Computed values

With HSE06+D3, we obtain for BaAg<sub>2</sub>MnV<sub>2</sub>O<sub>8</sub> (P-3) a cell volume V (Z = 1) of 189.8 Å³ and a volume per atom of 13.56 Å³. Calculations on ZrV2H3 (R-3) with DFT (r2SCAN) yield a cell volume V (hexagonal axes, Z = 6) of 337.7 Å³. Calculations on PbSi<sub>7</sub>C<sub>2</sub> (Cm) with DFT (PBEsol) yield a cell volume V of 345.8 Å³ and a number of formula units Z of 2. With MACE-MPA-0 (machine-learned potential), we obtain for BaMnSb<sub>2</sub> (I4/mmm) (remark: not the ground state) a cell volume V of 492.4 Å³, a number of formula units Z of 4 and a volume per atom of 30.77 Å³. Calculations on GdNb2B2H4 (Cmmm) with DFT (r2SCAN) yield a cell volume V of 167.2 Å³, a number of formula units Z of 2 and a volume per atom of 9.290 Å³. Calculations on Mg<sub>3</sub>ZnSe<sub>4</sub> (P-6m2) with DFT (PBEsol) yield a cell volume V of 190.2 Å³ and a number of formula units Z of 1. Calculations on FeAlH6 (R-3) with PET-OMat-S (machine-learned potential) yield a cell volume V (hexagonal axes, 24 atoms) of 169.7 Å³. With DFT (LDA), we obtain for In3GaP3As (Pm) a cell volume V (8 atoms) of 193.2 Å³ and a volume per atom of 24.14 Å³. Calculations on CdZn4O5 (Cm) with DFT (PBEsol) yield a cell volume V of 252.0 Å³ and a number of atoms in the cell of 20. Calculations on Tl<sub>2</sub>CrZr<sub>2</sub>S<sub>6</sub> (C2/m) with DFT (r2SCAN) yield a cell volume V (22 atoms) of 539.2 Å³. With DFT (PBE), we obtain for Cs<sub>4</sub>Pb<sub>4</sub>Sn<sub>5</sub> (Cm) a cell volume V of 1249 Å³ and a number of atoms in the cell of 26. Calculations on NbZrSnSe<sub>6</sub> (R3) with rVV10 yield a cell volume V (hexagonal axes, Z = 3) of 705.9 Å³. Calculations on Ti<sub>25</sub>Pd<sub>27</sub>Sn<sub>26</sub> (R3) with DFT (r2SCAN) yield a cell volume V (hexagonal axes, Z = 3) of 4598 Å³. Calculations on GeSiCSn (R3m) with DFT (PBE) yield a cell volume V (hexagonal axes) of 233.7 Å³, a number of atoms in the cell of 12 and a volume per atom of 19.47 Å³. Calculations on InGa2AlN2Sb2 (Pm) with HISS yield a cell volume V of 159.8 Å³ and a number of formula units Z of 1. With PET-MAD-S 1.6 (machine-learned potential), we obtain for LiBiPb<sub>2</sub>O<sub>6</sub> (R3) a cell volume V (hexagonal axes) of 419.0 Å³, a number of formula units Z of 3 and a volume per atom of 13.97 Å³. With DFT (r2SCAN), we obtain for SrRh<sub>4</sub>P<sub>3</sub> (P4/mmm) a cell volume V of 133.2 Å³, a number of atoms in the cell of 8 and a volume per atom of 16.65 Å³. With MACE-MPA-0 (machine-learned potential), we obtain for FeNi<sub>4</sub>Cu<sub>3</sub> (P4/mmm) a cell volume V of 91.81 Å³ and a number of formula units Z of 1. With DFT (r2SCAN), we obtain for CrCo<sub>7</sub> (Fm-3m) a cell volume V of 354.6 Å³, a number of atoms in the cell of 32 and a volume per atom of 11.08 Å³. Calculations on Al<sub>2</sub>InGaO<sub>6</sub> (P-3m1) with SevenNet-l3i5 (machine-learned potential) yield a cell volume V (10 atoms) of 105.7 Å³. With hybrid DFT (HSE06), we obtain for MgHg2STeSe (P1) a cell volume V of 174.3 Å³, a number of formula units Z of 1 and a volume per atom of 29.04 Å³. Calculations on AgAu2In (Cmc21) with DFT (PBEsol) yield a cell volume V (Z = 4) of 291.2 Å³. Calculations on niobia (Pmmn) with DFT (PBEsol) yield a cell volume V (14 atoms) of 194.6 Å³. With r2SCANh, we obtain for zinc diphosphide (Pna2<sub>1</sub>) a cell volume V (12 atoms) of 236.0 Å³.